{"compound": "Sc2IrSi2", "space_group": "C2/m, monoclinic", "method": "r2SCAN meta-GGA", "real part of the relative permittivity at 633 nm": 6.6, "ε2 at 633 nm": 16}
{"compound": "LuPa2O6", "space_group": "Immm, orthorhombic", "method": "r2SCAN meta-GGA", "real part of the relative permittivity at 633 nm": 4.2, "ε2 at 633 nm": 0.20}
{"compound": "ZrPdSi", "space_group": "P21/m", "method": "r2SCAN meta-GGA", "real part of the relative permittivity at 633 nm": 9.1, "ε2 at 633 nm": 26}
{"compound": "Y6Zn5Sn", "space_group": "Immm, orthorhombic", "method": "r2SCAN meta-GGA", "real part of the relative permittivity at 633 nm": 2.2, "ε2 at 633 nm": 22}
{"compound": "Ba3Zn5", "space_group": "P6_3/mmc, hexagonal", "method": "r2SCAN meta-GGA", "real part of the relative permittivity at 633 nm": -7.3, "ε2 at 633 nm": 10}
{"compound": "Ba4BiP", "space_group": "P4/mmm, tetragonal", "method": "r²SCAN+rVV10", "real part of the relative permittivity at 633 nm": 6.8, "ε2 at 633 nm": 4.1}
{"compound": "Mg2PdGa", "space_group": "P2_1/m, monoclinic", "method": "r2SCAN meta-GGA", "real part of the relative permittivity at 633 nm": -13, "ε2 at 633 nm": 14}
{"compound": "YIr2Si4", "space_group": "Pnma, orthorhombic", "method": "r2SCAN meta-GGA", "real part of the relative permittivity at 633 nm": 11, "ε2 at 633 nm": 13}
{"compound": "FeRh4AgGa2", "space_group": "P4/mmm, tetragonal", "method": "r2SCAN meta-GGA", "real part of the relative permittivity at 633 nm": -0.18, "ε2 at 633 nm": 26}
{"compound": "cubic double perovskite Ba2CaOsO6", "method": "r2SCAN meta-GGA", "real part of the relative permittivity at 633 nm": 5.4, "ε2 at 633 nm": 0.10}
{"compound": "Fe2Sc3B2N3", "space_group": "I4/mmm, tetragonal", "method": "r2SCAN meta-GGA", "real part of the relative permittivity at 633 nm": 12, "ε2 at 633 nm": 9.5}
{"compound": "NiRh5Pt4", "space_group": "P4/mmm, tetragonal", "method": "r2SCAN meta-GGA", "real part of the relative permittivity at 633 nm": -28, "ε2 at 633 nm": 25}